When ScPd2Zn [P4/mmm] is calculated with MS2, the calculated band-gap energy is 0.00 eV.

When ZrNi4In [F-43m] is calculated with r²SCAN, the calculated band-gap energy is 0.00 eV.

When C12H34N2Nd2O26P4 [P-1] is calculated with HSE06 (remark: 4f levels left out), the calculated band-gap energy is 5.60 eV.

We ran HSE06 on NASICON-type Na3Sc2(PO4)3 [Cc] and found that its calculated band-gap energy is 6.84 eV.

We ran HSE06 on Fr2Li3IBr4 [Cm] and found that its calculated band-gap energy is 4.58 eV.

When Y3GaSe2 [Immm] (-1% biaxial strain in the (001) plane) is calculated with HSE06, the calculated band-gap energy is 0.00 eV.

When MgBe2H6 [Ibam] is calculated with r²SCAN, the calculated band-gap energy is 5.57 eV.

When rock-salt ScSe [Fm-3m] (no spin) is calculated with r²SCAN, the calculated band-gap energy is 0.00 eV.

We ran r2SCAN+rVV10 on NaLaSn2Se4 [P2/m] and found that its calculated band-gap energy is 1.17 eV.

When AlB2-type YSi2 is calculated with r²SCAN, the calculated band-gap energy is 0.00 eV. Experimentally, YSi2 (phase not stated) has a band gap of 0 eV (metallic, no gap).

We ran HSE06 on Ca5As4 [Cmce] and found that its calculated band-gap energy is 0.80 eV.

When LuFeB4 [Pbam] is calculated with r²SCAN, the calculated band-gap energy is 0.00 eV.

We ran r²SCAN on CaAgAs [P-62m] (remark: without spin-orbit coupling) and found that its calculated band-gap energy is 0.00 eV.

When InGa3As4 [Pmn21] is calculated with r²SCAN, the calculated band-gap energy is 0.67 eV. Experiment gives In0.25Ga0.75As (alloy, F-43m) a band gap of 1.18 eV (film, strained on GaAs, optical measurement).

We ran TM on delafossite LaCuO2 [R-3m] and found that its calculated band-gap energy is 2.41 eV.

We ran HSE06 on AgMnS2 [Cm] and found that its calculated band-gap energy is 0.00 eV.

When Ba3MoO6 [C2/m] is calculated with SCAN0, the calculated band-gap energy is 4.39 eV.

When InGa4Sb3P2 [Imm2] is calculated with r²SCAN, the calculated band-gap energy is 0.29 eV.

We ran AM05 on W2Ti4C5Si [P3m1] and found that its calculated band-gap energy is 0.00 eV.

When ZrSnPtS6 [P-31c] is calculated with optB86b-vdW, the calculated band-gap energy is 1.24 eV.

We ran LDA (VWN) on hexagonal VSi2 and found that its calculated band-gap energy is 0.00 eV. Experiment gives it a band gap of 0 eV (a metal, no gap).

We ran HSE06+D3 on stannite Cu2CdSiTe4 [I-42m] and found that its calculated band-gap energy is 1.42 eV.

When ZrAg4Zn5 [P4/mmm] is calculated with r²SCAN, the calculated band-gap energy is 0.00 eV.

We ran HISS on Ta8Co2AlGa [P422] and found that its calculated band-gap energy is 0.00 eV.

When La2YB10O19 [C2] is calculated with r²SCAN, the calculated band-gap energy is 0.00 eV.

We ran LDA on alpha-As2Te3 (remark: doubtful: the gap is so narrow that the bands may be crossed or inverted) and found that its calculated band-gap energy is 0.07 eV. In the lab, it shows a band gap of 1.0 eV (monoclinic, 0 K).

We ran HSE06+D3 on α-WCl6 (+2.25% shear strain between [1-100] and [11-20]) and found that its calculated band-gap energy is 2.76 eV.

When La3Cu2Sn4 [C2/m] (+1% biaxial strain in the (100) plane) is calculated with HSE06, the calculated band-gap energy is 0.00 eV.

We ran HSEsol+SOC on AsTe2 [P-3m1] and found that its calculated band-gap energy is 0.00 eV.

When KUSe3 [Pnma] is calculated with HSE06, the calculated band-gap energy is 1.62 eV.

When Rb2Ac2PaS6 [C2/m] is calculated with HSE06, the calculated band-gap energy is 2.23 eV.

When Sr2Ni6Sn [C2/m] is calculated with HSE06, the calculated band-gap energy is 0.00 eV.